Simulation summary

We ran r2SCAN+rVV10 on K$_{2}$GeBr$_{2}$Cl$_{2}$ (#139) and found that its magnitude of the Ge quadrupole coupling constant is 3.58 MHz, its highest zero-field quadrupole resonance frequency of the Ge nuclei is 0.596 MHz, its main component V$_{zz}$ of the EFG tensor at Br is 13.8 ×10²¹ V/m², its quadrupole asymmetry parameter for bromine is 0.00, its magnitude of the Br quadrupole coupling constant is 103 MHz and its highest zero-field quadrupole resonance frequency of the Br nuclei is 51.3 MHz.
When TaNbW$_{4}$Mo$_{2}$ (#115) is calculated with r2SCAN, the magnitude of the Nb quadrupole coupling constant is 2.26 MHz, the highest zero-field quadrupole resonance frequency of the Nb nuclei is 0.376 MHz, the main component V$_{zz}$ of the EFG tensor at Mo is 0.80 ×10²¹ V/m², the quadrupole asymmetry parameter for molybdenum is 0.89, the magnitude of the Mo quadrupole coupling constant is 0.425 MHz and the highest zero-field quadrupole resonance frequency of the Mo nuclei is 0.114 MHz.